DFT results

Within BEEF-vdW, Co3CuO (Pm-3m) is found to have a bulk modulus B of 168 GPa.
Within r²SCAN, CdVO3Cl (Pnma) is found to have a B/G of 2.02, a longitudinal elastic wave velocity (vl) of 4.39 km s⁻¹, a shear sound velocity of 2.39 km s⁻¹, an average acoustic velocity of 2.67 km s⁻¹, a Debye temperature of 312 K and a minimum lattice thermal conductivity κ_min of 0.79 W/mK.
LaYRh (P21/c) was studied in r²SCAN, where its Fermi-level density of states equals 0.71 per eV per atom.
Within r²SCAN+rVV10, C12H15NO2 (P21) is found to have an electron effective mass along b of 2.6 m0, an effective mass mn* for electrons 4° away from the a axis of 4.1 m0 and an electron effective mass me* at 4° from the (001) normal of 17 m0.
ZrPd3Zn2 (P-3m1) was studied in r²SCAN, where its imaginary part of the interband dielectric function at 0.5 eV equals 87, its imaginary part of the interband dielectric function at 0.75 eV equals 56, its imaginary part of the interband dielectric function at 1 eV equals 29, its imaginary part of the interband dielectric function at 1.25 eV equals 18, its imaginary part of the interband dielectric function at 1.5 eV equals 15 and its imaginary part of the interband dielectric function at 2 eV equals 10.
Within r²SCAN, Ba4Ga6O12S (I-43m) (at 300 K) is found to have an ω at 50% κph accumulation of 35 cm-1 and an ω at 90% κph accumulation of 233 cm-1.
La2Ir2Sn (C2/c) was studied in r²SCAN, where its per-atom electron population of the occupied La(5d) states equals 2.1, its barycentre of the filled part of the La 5d band referenced to the Fermi energy equals -2.71 eV, its per-atom electron population of the occupied La(4f) states equals 0.2, its barycentre of the filled part of the La 4f band referenced to the Fermi energy equals -2.04 eV, its per-atom electron population of the occupied Ir(5d) states equals 8.0 and its barycentre of the filled part of the Ir 5d band referenced to the Fermi energy equals -2.66 eV.
Within HISS, Nb3Mo13 (Amm2) is found to have a calculated band gap of 0.00 eV.